DFT results

| crystal | space group | functional | result |
|---|---|---|---|
| orthorhombic CoMnGe | - | r2SCAN | nearest-neighbour bond length d(Co–Ge) 2.30 Å; nearest-neighbour bond length d(Mn–Ge) 2.60 Å |
| tetragonal Ga₄CuNi₃La₂ | No. 115 | r2SCAN | nearest-neighbour bond length d(Ni–Ga) 2.41 Å; nearest-neighbour bond length d(Cu–Ga) 2.44 Å; nearest-neighbour bond length d(La–Ni) 3.21 Å |
| monoclinic AuCuMg₂Sb₂ | No. 6 | r2SCAN | nearest-neighbour bond length d(Cu–Sb) 2.65 Å; nearest-neighbour bond length d(Mg–Cu) 2.71 Å; nearest-neighbour bond length d(Mg–Au) 2.73 Å; nearest-neighbour bond length d(Au–Sb) 2.76 Å |
| orthorhombic Al₃MnSc₄ | No. 47 | r2SCAN | nearest-neighbour bond length d(Sc–Mn) 2.90 Å; nearest-neighbour bond length d(Sc–Al) 2.91 Å |
| monoclinic HgGeBr₄ | No. 12 | r²SCAN+rVV10 | nearest-neighbour bond length d(Ge–Br) 2.81 Å; nearest-neighbour bond length d(Hg–Br) 2.82 Å |
| Sc2TiRh5B2 | P4/mbm | r2SCAN | nearest-neighbour bond length d(Rh–B) 2.20 Å; nearest-neighbour bond length d(Ti–Rh) 2.63 Å; nearest-neighbour bond length d(Sc–B) 2.66 Å |
| trigonal ZnCdPbCl₆ | No. 163 | r²SCAN+rVV10 | nearest-neighbour bond length d(Zn–Cl) 2.46 Å; nearest-neighbour bond length d(Cd–Cl) 2.62 Å; nearest-neighbour bond length d(Pb–Cl) 2.89 Å |
| tetragonal SnGa₃Pt₄Ca₂ | No. 115 | r2SCAN | nearest-neighbour bond length d(Pt–Ga) 2.46 Å; nearest-neighbour bond length d(Pt–Sn) 2.64 Å; nearest-neighbour bond length d(Ca–Pt) 3.21 Å |